A neutral interstitial hydrogen atom in α-cristobalite silica (P43212) (simulation box of 24 atoms) was studied in GGA-PBE, where its total spin moment m_s of the cell equals 1 μ_B and its largest atomic spin magnetic moment equals 0.825 μ_B.
Within r²SCAN, a neutral Ga vacancy (site 2 of 2) in In4Ga3AlN8 (P-4) (32-atom cell) is found to have a total spin moment m_s of the cell of 1.074 μ_B and a largest atomic spin magnetic moment of 0.243 μ_B.
A neutral vacancy on the nickel sublattice (site 2 of 2) in Ni6MnO8 (R-3m) (simulation box of 30 atoms) was studied in GGA-PBE (remark: doubtful), where its total spin moment m_s of the cell equals 6 μ_B.
Mn substituting for Cu (site 2 of 2) in Cu2ZnSnS4 (I-4) (under -0.8% of biaxial strain in the (001) plane, 12.5% Mn) was studied in GGA-PBEsol (remark: doubtful: the moment doesn't fit the electron count, so bands are partly filled on this k-mesh), where its total spin moment m_s of the cell equals 4.37 μ_B and its largest atomic spin magnetic moment equals 3.801 μ_B.